DFT results

| crystal | symmetry | case | method | remark | result |
|---|---|---|---|---|---|
| AgC2Sb | P21/m | - | r2SCAN+rVV10 | - | ρ 4.60 g/cm^3; decomposition energy (negative if stable) 988 meV atom⁻¹; E$_{coh}$ 4.36 eV/atom |
| Rb$_2$KUCl$_6$ | C2/m | - | r2SCAN+U | - | 4p orbital population per Rb atom (occupied states) 6.0; VBM-referenced center of mass of the occupied Rb 4p partial DOS -11.82 eV; 3p orbital population per K atom (occupied states) 6.0; VBM-referenced center of mass of the occupied K 3p partial DOS -14.16 eV; 6d orbital population per U atom (occupied states) 1.7; 5f orbital population per U atom (occupied states) 3.2 |
| Ti11Rh9Pt4 | Cmmm | - | DFT (r2SCAN) | - | density of states at the Fermi energy including spin-orbit interaction 0.51 per eV per atom; spin-orbit-corrected cohesive energy E$_{coh}$ 5.80 eV/atom |
| BaGaAl | P4/nmm | - | DFT (r2SCAN) | - | DOS(E$_F$) 0.16 per eV per atom |
| Y$_4$HfAs$_5$ | I4/m | - | DFT (r2SCAN) | - | single-crystal elastic constant C11 201 GPa; single-crystal elastic constant C12 45.2 GPa; single-crystal elastic constant C13 28.5 GPa; single-crystal elastic constant C33 215 GPa; single-crystal elastic constant C44 48.0 GPa; single-crystal elastic constant C66 64.8 GPa |
| MgCrFe2B4 | Pmmm | - | DFT-PBEsol | - | bulk modulus 193 GPa |
| PtNi$_6$Au | P4/mmm | - | DFT (LDA) | doubtful: it includes the strain energy of another functional's geometry | enthalpy of formation 0.0 eV/atom |
| RbK2RhH6 | Fm-3m | - | DFT (r2SCAN) | - | calculated smallest direct band-gap energy E$_g$,dir 3.58 eV |
| IrCoSi | P4/nmm | - | DFT (r2SCAN) | doubtful: a missing or small moment may come from starting with too little spin, or none | cell parameter a 3.539 Å; c-axis lattice parameter 5.845 Å; ρ 12.67 g/cm^3; mean nearest-neighbour (NN) spacing 2.310 Å; average distance from Si to its 9 nearest neighbors 2.422 Å |
| V$_4$SnC$_2$S | P$\bar{6}$m2 | - | DFT (r2SCAN) | - | largest sphere-integrated spin magnetic moment 0.65 μ_B |
| Cd2MnTe3 | P3m1 | - | r2SCAN+rVV10 | - | ab-plane hole mass 0.52 m₀; effective mass of holes in the c direction 1.5 m₀ |
| SiAlBCaO$_x$ glass (Si:Al:B:Ca = 39:26:18:17) | - | - | r2SCAN with HSE06's shift | a learned potential made the glass | calculated Tauc gap 6.74 eV; n (λ = 633 nm) 1.554 |
| YScGa2 | Amm2 | - | DFT (r2SCAN) | - | magnetisation μ$_{0M}$ 0.052 T; spin polarization at the Fermi level 32 % |
| ScAlCO | R-3m | - | hybrid DFT (HSE06) | - | calculated E$_{gap}$ 1.2 eV |
| SrN$_2$O$_6$(111) [Pa$\bar{3}$]/MgV$_2$O$_6$(201) [C2/m] junction | - | - | r2SCAN+rVV10 with HSE06 band edges | - | VBM of SrN$_2$O$_6$ relative to MgV$_2$O$_6$ -0.70 eV; CBM of SrN$_2$O$_6$ relative to MgV$_2$O$_6$ 1.10 eV |
| FeCo2Ni | I-4m2 | - | DFT (r2SCAN) | - | bare conduction-electron plasma energy E$_p$ 6.83 eV; smallest principal Drude plasma energy ħω_p 6.53 eV; energy of the lowest plasmon mode 11.99 eV; plasmonic FOM (−Re ε/Im ε) at 633 nm 0.29; fraction of incident sunlight absorbed by an opaque specimen 33 %; visible light transmittance of a 10 nm film 20 % |
| ReTcB$_4$(001) slab | Pmma | - | DFT (r2SCAN) | - | work function φ 4.5 eV |
| BaF$_2$(110) [Fm$\bar{3}$m]/CuGaS$_2$(110) [I$\bar{4}$2d] junction | - | - | r2SCAN+rVV10 | - | interfacial work of separation 0.474 J/m^2; minimum distance across the interface d$_{min}$ 1.82 Å; interface dipole Δ -1.85 eV |
| Na$_2$Cu$_2$MnS$_4$ | C2/m | - | DFT (r2SCAN) | - | unsigned quadrupole coupling constant (QCC) of Cu 19.6 MHz; highest ν$_{NQR}$(Cu) 10.8 MHz; principal component of the electric field gradient at the manganese site 1.24 ×10²¹ V/m²; manganese electric field gradient (EFG) asymmetry parameter 0.88; unsigned quadrupole coupling constant (QCC) of Mn 9.89 MHz; highest ν$_{NQR}$(Mn) 2.67 MHz |
| ordered In$_{0.5}$Ga$_{0.5}$S$_{0.25}$Te$_{0.5}$Se$_{0.25}$ | Pm | - | rVV10 | - | calculated E$_{gap}$ 0.2 eV |
| HfMnPt$_2$ | P4/mmm | - | DFT (r2SCAN) | - | unsigned quadrupole coupling constant (QCC) of Mn 9.98 MHz; highest ν$_{NQR}$(Mn) 2.99 MHz |
| m-HfO$_2$ | - | $\mathrm{Si_{Hf}}$–$\mathrm{Si_{Hf}}$ center | PBE0 | some electrons of Si_Hf–Si_Hf(-4) may be the host's own; Si_Hf–Si_Hf(-4) may not be converged; some electrons of Si_Hf(-2) may be the host's own | E$_{bind}$ (positive = bound) for $\mathrm{Si_{Hf}}^{2-}$ + $\mathrm{Si_{Hf}}^{2-}$ ⇌ ($\mathrm{Si_{Hf}}$-$\mathrm{Si_{Hf}}$)$^{4-}$ -0.36 eV |
| Hf3Fe | Immm | - | DFT (r2SCAN) | - | mean atoms-in-molecules (AIM) basin volume for Hf 18.5 Å3; mean atoms-in-molecules (AIM) basin volume for Fe 20.6 Å3 |
| SrScPd$_2$Al$_4$ | Amm2 | - | DFT (r2SCAN) | - | principal component of the electric field gradient at the strontium site 4.04 ×10²¹ V/m²; strontium electric field gradient (EFG) asymmetry parameter 0.66; unsigned quadrupole coupling constant (QCC) of Sr 29.8 MHz; highest ν$_{NQR}$(Sr) 4.79 MHz; principal component of the electric field gradient at the scandium site -3.64 ×10²¹ V/m²; scandium electric field gradient (EFG) asymmetry parameter 0.87 |